Q: What does r2SCAN give for a (20-1) slab of Hf1 N6 Ta3 in P2₁/m, no. 11?
A: The specific surface energy is 1.37 J/m^2.

Q: What does r2SCAN give for a (01-11) slab of As2 Mo1 Ti1 in P-3m1, no. 164?
A: The specific surface energy is 1.09 J/m^2.

Task: estimate the r²SCAN+U result for the (100) surface of CuGa5O8 in F-43m.
Answer: specific surface energy 0.85 J/m^2

Q: What does HSE06 give for a (001) slab of orthorhombic calcium metagermanate perovskite (thickness t = 7.9 Å) (remark: doubtful: it includes the strain energy of another functional's geometry)?
A: The specific surface energy is 1.18 J/m^2.

Task: estimate the r²SCAN+rVV10 result for a (201) slab of tetraboron carbide (B₄C) in Cm, no. 8 (remark: may be polar).
Answer: specific surface energy 3.86 J/m^2

Q: What does r²SCAN+rVV10 give for a (102) slab of Cr3 Mn2 in I4/mmm, no. 139?
A: The specific surface energy is 2.24 J/m^2.

Task: estimate the LDA result for a (100) slab of C1 Ge3 Sn2 in Imm2, no. 44 (thickness t = 5.8 Å).
Answer: specific surface energy 0.84 J/m^2

Q: What does r2SCAN give for a (221) slab of Ga1 La3 O6 in Cmc2₁, no. 36?
A: The specific surface energy is 0.97 J/m^2.

Q: What does r2SCAN give for a (11-20) slab of Dy1 Mo6 S8 in R-3, no. 148 (terminated by a half layer of S, with a half layer of S and Mo beneath)?
A: The specific surface energy is 0.57 J/m^2.

Q: What does r2SCAN give for a (010) slab of brookite titanium(IV) oxide (O-terminated, with Ti beneath)?
A: The specific surface energy is 1.15 J/m^2.
In the lab, TiO2 (brookite, Pbca) shows a mean surface energy of 1 J/m² (calorimetry).

Task: estimate the r²SCAN+U result for a (10-1-2) slab of Al1 Cr8 O48 Te8 Y7 in P-1, no. 2 (remark: may be polar).
Answer: specific surface energy 1.26 J/m^2

Task: estimate the r2SCAN result for a (001) slab of N2 W1 Zr2 in I4/mmm, no. 139.
Answer: specific surface energy 1.51 J/m^2

Q: What does PBEsol give for a (110) slab of C54 titanium digermanide in Fddd, no. 70 (thickness t = 4.3 Å)?
A: The specific surface energy is 1.69 J/m^2.

Q: What does r²SCAN+U give for a (110) slab of rutile manganous fluoride?
A: The specific surface energy is 0.55 J/m^2.

Q: What does r2SCAN give for a (010) slab of Al14 Ca11 O32 in C2, no. 5 (remark: may be polar)?
A: The specific surface energy is 1.39 J/m^2.

Task: estimate the r²SCAN+rVV10 result for the (103) surface of MgSb2 in Immm.
Answer: specific surface energy 0.42 J/m^2

Task: estimate the r2SCAN result for a (010) slab of Mo1 N2 P2 W1 in Pmc2₁, no. 26.
Answer: specific surface energy 2.19 J/m^2

Task: estimate the r2SCAN result for the (0001) surface of MnFe3Si4 in R3.
Answer: specific surface energy 2.13 J/m^2

Q: What does r2SCAN give for the (114) surface of Ca2Pt4P3 in I-4m2 (ending in Pt over P)?
A: The specific surface energy is 0.91 J/m^2.

Task: estimate the r²SCAN+rVV10 result for a (10-2) slab of C8 O15 S1 in P2₁, no. 4.
Answer: specific surface energy 0.13 J/m^2

Q: What does r²SCAN+rVV10 give for the (20-1) surface of SrLaO in C2/m (ending in O over La)?
A: The specific surface energy is 0.52 J/m^2.

Task: estimate the PBEsol+U result for the (001) surface of MgV2O6 in C2/c (8.1 Å film) (remark: doubtful: it includes the strain energy of another functional's geometry).
Answer: specific surface energy 0.94 J/m^2

Q: What does r2SCAN give for a (131) slab of In2 Na2 Te3 in C2/m, no. 12?
A: The specific surface energy is 0.28 J/m^2.

Q: What does HISS give for the (100) surface of Ni4ZnAl in C2/m (11.5 Å film) (remark: doubtful: it includes the strain energy of another functional's geometry)?
A: The specific surface energy is 2.02 J/m^2.